According to DFT-PBEsol, ordered MgS0.5Te0.5 (space group P3m1, #156) has a unit cell volume of 110.0 Å³ and a number of atoms in the cell of 4.
At the r2SCAN+rVV10 level, Sn2Pb2RbCs3 (space group Ibca, #73) shows a unit cell volume of 2870 Å³ and a number of formula units Z of 8.
At the DFT (LDA) level, Ag2SrS2 (space group P-3m1, #164) shows a unit cell volume (Z = 1) of 103.7 Å³.
According to DFT-r2SCAN, Ca3Fe2Sn7 (space group Cmmm) has a unit cell volume of 602.4 Å³, a number of atoms in the cell of 24 and a volume per atom of 25.10 Å³.
According to DFT-r2SCAN, RhCoFeSi (space group F-43m, #216) has a unit cell volume of 194.6 Å³ and a number of formula units Z of 4.
At the PET-MAD-S 1.6 (machine-learned potential) level, Cd4SSeTe2 (space group P3m1, #156) shows a unit cell volume of 247.6 Å³, a number of formula units Z of 1 and a volume per atom of 30.95 Å³.
According to DFT-r2SCAN, Ni5SnAs2 (space group Immm) has a unit cell volume (Z = 2) of 214.6 Å³.
According to rev-vdW-DF2, PbGeCS (space group R3m, #160) has a unit cell volume (hexagonal axes, 12 atoms) of 227.5 Å³.
According to r2SCAN+rVV10, Al4As2S3 (space group P1) has a unit cell volume (18 atoms) of 401.6 Å³ and a volume per atom of 22.31 Å³.
At the PET-OMat-S (machine-learned potential) level, SnRu5Ti4 (space group P4/mmm, #123) shows a unit cell volume (Z = 1) of 150.5 Å³ and a volume per atom of 15.05 Å³.
At the DFT-PBEsol level, ZrHfGe2O8 (space group C222, #21) shows a unit cell volume of 296.9 Å³, a number of formula units Z of 2 and a volume per atom of 12.37 Å³.
At the MACE-MPA-0+D3(BJ) (machine-learned potential) level, Sc2Zn2CdO6 (space group R3m, #160) shows a unit cell volume (hexagonal axes, Z = 3) of 429.8 Å³.
According to PET-OMAD-S (machine-learned potential), WMoV4Ti2Si4 (space group Cm, #8) has a unit cell volume of 329.7 Å³ and a number of atoms in the cell of 24.
According to r2SCAN+rVV10, UTl2NaS4 (space group P2/m, #10) has a unit cell volume of 204.6 Å³ and a number of atoms in the cell of 8.
At the DFT-PBEsol level, GaCu2Y2 (space group C2/c, #15) shows a unit cell volume of 379.6 Å³ and a number of formula units Z of 4.
At the r2SCAN+U level, corundum-type Rh2O3 shows a unit cell volume (hexagonal axes) of 317.4 Å³ and a number of formula units Z of 6.